{"formula": "Cu2WO4", "sg": "P-1", "xc": "r2SCAN + spin-orbit coupling", "remark": "The undoped crystal's own electrons and holes change the coefficient by 10 μV/K or more up to 10¹⁹ per cm³ at 900 K, and the second set's often at heavier doping and lower temperature too. Those values, of which some even have their sign reversed, hang on the gap, and on giving electrons and holes the same relaxation time. r2SCAN usually makes a gap too narrow. HSE06 gives these bands a gap of 2.29 eV; The holes are so heavy that they may hop rather than move in bands, which the calculation assumes", "undoped conductivity over relaxation time (600 K) [×10¹⁸ per Ω m s]": 4.8e-05, "undoped conductivity over relaxation time (900 K) [×10¹⁸ per Ω m s]": 0.0036}
{"formula": "Cs2PSe5", "sg": "P-1", "xc": "r2SCAN + spin-orbit coupling", "undoped conductivity over relaxation time (900 K) [×10¹⁸ per Ω m s]": 0.00017}
{"formula": "stannite Cu2BeSnS4", "xc": "r2SCAN + spin-orbit coupling", "remark": "The undoped crystal's own electrons and holes change the coefficient by 10 μV/K or more up to 10¹⁹ per cm³ at 600 K and up to 10²⁰ at 900 K, and the second set's often at heavier doping and lower temperature too. Those values, of which some even have their sign reversed, hang on the gap, and on giving electrons and holes the same relaxation time. r2SCAN usually makes a gap too narrow. HSE06 gives these bands a gap of 1.16 eV", "undoped conductivity over relaxation time (a, 300 K) [×10¹⁸ per Ω m s]": 0.0029, "undoped conductivity over relaxation time (a, 600 K) [×10¹⁸ per Ω m s]": 0.22, "undoped conductivity over relaxation time (a, 900 K) [×10¹⁸ per Ω m s]": 1.3, "undoped conductivity over relaxation time (c, 300 K) [×10¹⁸ per Ω m s]": 0.0015, "undoped conductivity over relaxation time (c, 600 K) [×10¹⁸ per Ω m s]": 0.10, "undoped conductivity over relaxation time (c, 900 K) [×10¹⁸ per Ω m s]": 0.53}
{"formula": "SrAgBi", "sg": "P63/mmc, No. 194", "xc": "r2SCAN + spin-orbit coupling", "remark": "The undoped crystal's own electrons and holes change the coefficient by 10 μV/K or more up to 10¹⁹ per cm³ at 300 K, up to 10²⁰ at 600 K and up to 10²⁰ at 900 K, and the second set's often at heavier doping and lower temperature too. Those values, of which some even have their sign reversed, hang on the overlap, and on giving electrons and holes the same relaxation time. r2SCAN can close a real gap", "undoped conductivity over relaxation time (300 K) [×10¹⁸ per Ω m s]": 5.6, "undoped conductivity over relaxation time (600 K) [×10¹⁸ per Ω m s]": 9.9, "undoped conductivity over relaxation time (900 K) [×10¹⁸ per Ω m s]": 15}
{"formula": "HgP2", "sg": "R3m, No. 160", "xc": "r2SCAN + spin-orbit coupling", "remark": "The undoped crystal's own electrons and holes change the coefficient by 10 μV/K or more up to 10¹⁸ per cm³ at 600 K and up to 10¹⁹ at 900 K, and the second set's often at heavier doping and lower temperature too. Those values, of which some even have their sign reversed, hang on the gap, and on giving electrons and holes the same relaxation time. r2SCAN usually makes a gap too narrow. HSE06 gives these bands a gap of 0.66 eV", "undoped conductivity over relaxation time (a, 600 K) [×10¹⁸ per Ω m s]": 0.085, "undoped conductivity over relaxation time (a, 900 K) [×10¹⁸ per Ω m s]": 1.3, "undoped conductivity over relaxation time (c, 600 K) [×10¹⁸ per Ω m s]": 0.031, "undoped conductivity over relaxation time (c, 900 K) [×10¹⁸ per Ω m s]": 0.50}
{"formula": "tetradymite-type Bi2Te2Se", "sg": "R-3m, No. 166", "xc": "HSE06 + spin-orbit coupling", "undoped conductivity over relaxation time (300 K) [×10¹⁸ per Ω m s]": 0.023, "undoped conductivity over relaxation time (600 K) [×10¹⁸ per Ω m s]": 0.68, "undoped conductivity over relaxation time (900 K) [×10¹⁸ per Ω m s]": 2.5}
{"formula": "NdAgPb", "sg": "P63mc", "xc": "hybrid DFT (HSE06)", "undoped conductivity over relaxation time (300 K) [×10¹⁸ per Ω m s]": 59, "undoped conductivity over relaxation time (600 K) [×10¹⁸ per Ω m s]": 59, "undoped conductivity over relaxation time (900 K) [×10¹⁸ per Ω m s]": 60}
{"formula": "BeZnGe2As4", "sg": "I-4", "xc": "r2SCAN + spin-orbit coupling", "remark": "The undoped crystal's own electrons and holes change the coefficient by 10 μV/K or more up to 10¹⁸ per cm³ at 900 K, and the second set's often at heavier doping and lower temperature too. Those values hang on the gap, and on giving electrons and holes the same relaxation time. r2SCAN usually makes a gap too narrow. HSE06 gives these bands a gap of 1.20 eV", "undoped conductivity over relaxation time (a, 600 K) [×10¹⁸ per Ω m s]": 0.0017, "undoped conductivity over relaxation time (a, 900 K) [×10¹⁸ per Ω m s]": 0.052, "undoped conductivity over relaxation time (c, 600 K) [×10¹⁸ per Ω m s]": 0.0014, "undoped conductivity over relaxation time (c, 900 K) [×10¹⁸ per Ω m s]": 0.042}
{"formula": "Ta2Ni3S8", "sg": "Pbam, No. 55", "xc": "r2SCAN + spin-orbit coupling", "remark": "The undoped crystal's own electrons and holes change the coefficient by 10 μV/K or more up to 10¹⁹ per cm³ at 600 K and up to 10²⁰ at 900 K, and the second set's often at heavier doping and lower temperature too. Those values, of which some even have their sign reversed, hang on the gap, and on giving electrons and holes the same relaxation time. r2SCAN usually makes a gap too narrow", "undoped conductivity over relaxation time (600 K) [×10¹⁸ per Ω m s]": 0.018, "undoped conductivity over relaxation time (900 K) [×10¹⁸ per Ω m s]": 0.28}
{"formula": "HgCd2O3", "sg": "R-3m, No. 166", "xc": "r2SCAN + spin-orbit coupling", "remark": "The undoped crystal's own electrons and holes change the coefficient by 10 μV/K or more up to 10¹⁹ per cm³ at 600 K and up to 10²⁰ at 900 K, and the second set's often at heavier doping and lower temperature too. Those values, of which some even have their sign reversed, hang on the gap, and on giving electrons and holes the same relaxation time. r2SCAN usually makes a gap too narrow. HSE06 gives these bands a gap of 1.35 eV", "undoped conductivity over relaxation time (300 K) [×10¹⁸ per Ω m s]": 0.00062, "undoped conductivity over relaxation time (600 K) [×10¹⁸ per Ω m s]": 0.14, "undoped conductivity over relaxation time (900 K) [×10¹⁸ per Ω m s]": 1.0}
{"formula": "Tb2SnS5", "sg": "Pbam, No. 55", "xc": "r2SCAN + spin-orbit coupling", "remark": "The undoped crystal's own electrons and holes change the coefficient by 10 μV/K or more up to 10¹⁹ per cm³ at 600 K and up to 10²⁰ at 900 K, and the second set's often at heavier doping and lower temperature too. Those values, of which some even have their sign reversed, hang on the gap, and on giving electrons and holes the same relaxation time. r2SCAN usually makes a gap too narrow. In the DFT code and without spin-orbit coupling, HSE06 gives these bands a gap of 0.93 eV", "undoped conductivity over relaxation time (300 K) [×10¹⁸ per Ω m s]": 0.00026, "undoped conductivity over relaxation time (600 K) [×10¹⁸ per Ω m s]": 0.067, "undoped conductivity over relaxation time (900 K) [×10¹⁸ per Ω m s]": 0.56}
{"formula": "BaZn2Sb2", "sg": "Pnma, No. 62", "xc": "HSE06 + spin-orbit coupling", "undoped conductivity over relaxation time (300 K) [×10¹⁸ per Ω m s]": 0.59, "undoped conductivity over relaxation time (600 K) [×10¹⁸ per Ω m s]": 2.0, "undoped conductivity over relaxation time (900 K) [×10¹⁸ per Ω m s]": 4.0}
{"formula": "AgBi3S5", "sg": "C2/m, No. 12", "xc": "r2SCAN + spin-orbit coupling", "remark": "The undoped crystal's own electrons and holes change the coefficient by 10 μV/K or more up to 10¹⁹ per cm³ at 600 K and up to 10²⁰ at 900 K, and the second set's often at heavier doping and lower temperature too. Those values, of which some even have their sign reversed, hang on the gap, and on giving electrons and holes the same relaxation time. r2SCAN usually makes a gap too narrow", "undoped conductivity over relaxation time (third, 300 K) [×10¹⁸ per Ω m s]": 0.00060, "undoped conductivity over relaxation time (third, 600 K) [×10¹⁸ per Ω m s]": 0.033, "undoped conductivity over relaxation time (third, 900 K) [×10¹⁸ per Ω m s]": 0.16}
{"formula": "Cu2ZnGeTe3S", "sg": "Cm, No. 8", "xc": "r2SCAN + spin-orbit coupling", "remark": "The undoped crystal's own electrons and holes change the coefficient by 10 μV/K or more up to 10¹⁹ per cm³ at 300 K, up to 10²⁰ at 600 K and up to 10²⁰ at 900 K, and the second set's often at heavier doping and lower temperature too. Those values, of which some even have their sign reversed, hang on the overlap, and on giving electrons and holes the same relaxation time. r2SCAN can close a real gap. HSE06 gives these bands a gap of 0.41 eV", "undoped conductivity over relaxation time (third, 300 K) [×10¹⁸ per Ω m s]": 1.5, "undoped conductivity over relaxation time (third, 600 K) [×10¹⁸ per Ω m s]": 2.9, "undoped conductivity over relaxation time (third, 900 K) [×10¹⁸ per Ω m s]": 5.0}
{"formula": "As2SeS2", "sg": "R-3m, No. 166", "xc": "r2SCAN + spin-orbit coupling", "remark": "The undoped crystal's own electrons and holes change the coefficient by 10 μV/K or more up to 10¹⁹ per cm³ at 900 K, and the second set's often at heavier doping and lower temperature too. Those values hang on the gap, and on giving electrons and holes the same relaxation time. r2SCAN usually makes a gap too narrow. HSE06 gives these bands a gap of 1.16 eV", "undoped conductivity over relaxation time (600 K) [×10¹⁸ per Ω m s]": 0.0042, "undoped conductivity over relaxation time (900 K) [×10¹⁸ per Ω m s]": 0.12}
{"formula": "CaBiO3", "sg": "P21/c, No. 14", "xc": "r2SCAN + spin-orbit coupling", "remark": "The undoped crystal's own electrons and holes change the coefficient by 10 μV/K or more up to 10¹⁹ per cm³ at 900 K, and the second set's often at heavier doping and lower temperature too. Those values hang on the gap, and on giving electrons and holes the same relaxation time. r2SCAN usually makes a gap too narrow. HSE06 gives these bands a gap of 1.44 eV", "undoped conductivity over relaxation time (600 K) [×10¹⁸ per Ω m s]": 0.0011, "undoped conductivity over relaxation time (900 K) [×10¹⁸ per Ω m s]": 0.039}
{"formula": "CuCdAlTe3", "sg": "Cm, No. 8", "xc": "HSE06 + spin-orbit coupling", "undoped conductivity over relaxation time (best conducting, 900 K) [×10¹⁸ per Ω m s]": 0.0015, "undoped conductivity over relaxation time (second, 900 K) [×10¹⁸ per Ω m s]": 0.00067, "undoped conductivity over relaxation time (third, 900 K) [×10¹⁸ per Ω m s]": 0.00038}